Within HSE06, ZrV4W (F-43m, #216) is found to have a unit cell volume of 358.9 Å³, a number of formula units Z of 4 and a volume per atom of 14.95 Å³.